- K₂LiCdCl₅ (space group No. 36): r2SCAN+rVV10 Li–Cl nearest-neighbor distance 2.26 Å, Cd–Cl nearest-neighbor distance 2.54 Å, K–Cl nearest-neighbor distance 3.03 Å
- VMnIr₆ (space group No. 123): r2SCAN meta-GGA shortest Ir–Ir distance 2.67 Å, V–Ir nearest-neighbor distance 2.68 Å, Mn–Ir nearest-neighbor distance 2.70 Å
- NaCr₃O₈ (space group No. 12): r2SCAN+U Cr–O nearest-neighbor distance 1.59 Å, Na–O nearest-neighbor distance 2.42 Å
- oP10-chromium tetraboride: r2SCAN meta-GGA shortest B–B distance 1.72 Å, Cr–B nearest-neighbor distance 2.04 Å
- Fr₂Mg₂S₃ (space group No. 12): r2SCAN+rVV10 Mg–S nearest-neighbor distance 2.37 Å, Fr–S nearest-neighbor distance 3.43 Å
- caesium beryllium phosphate (space group No. 62): r2SCAN meta-GGA P–O nearest-neighbor distance 1.52 Å, Be–O nearest-neighbor distance 1.61 Å, Cs–O nearest-neighbor distance 3.14 Å
- Sc₂SiSe (space group No. 63): r2SCAN meta-GGA shortest Si–Si distance 2.52 Å, Sc–Se nearest-neighbor distance 2.70 Å, Sc–Si nearest-neighbor distance 2.72 Å
- C₁₃H₁₄N₂O₄ (space group No. 2): r2SCAN+rVV10 H–O nearest-neighbor distance 0.99 Å, H–N nearest-neighbor distance 1.03 Å, C–H nearest-neighbor distance 1.08 Å, C–O nearest-neighbor distance 1.21 Å, C–N nearest-neighbor distance 1.28 Å, shortest C–C distance 1.38 Å
- Eu3TiO6 (space group Cmc21): r2SCAN meta-GGA Ti–O nearest-neighbor distance 1.81 Å, Eu–O nearest-neighbor distance 2.24 Å
- Ca₂Pd₃Sn (space group No. 166): r2SCAN meta-GGA Pd–Sn nearest-neighbor distance 2.71 Å, Ca–Pd nearest-neighbor distance 3.12 Å
- AuGeS (space group Pmn21): r2SCAN meta-GGA Ge–S nearest-neighbor distance 2.29 Å, Au–Ge nearest-neighbor distance 2.53 Å
- CdFeCl₄ (space group No. 82): r2SCAN+U+rVV10 Fe–Cl nearest-neighbor distance 2.32 Å, Cd–Cl nearest-neighbor distance 2.48 Å
- AlCr₅Se₈ (space group No. 216): r2SCAN meta-GGA Al–Se nearest-neighbor distance 2.43 Å, Cr–Se nearest-neighbor distance 2.48 Å
- Pb₂Br₃Cl (space group No. 12): r2SCAN+rVV10 Pb–Cl nearest-neighbor distance 2.94 Å, Pb–Br nearest-neighbor distance 2.99 Å
- Ta₃Nb₄Ru (space group No. 123): r2SCAN meta-GGA Nb–Ru nearest-neighbor distance 2.78 Å, Ta–Nb nearest-neighbor distance 2.82 Å
- LaY₂In₉ (space group No. 123): r2SCAN meta-GGA shortest In–In distance 3.25 Å, Y–In nearest-neighbor distance 3.25 Å, La–In nearest-neighbor distance 3.30 Å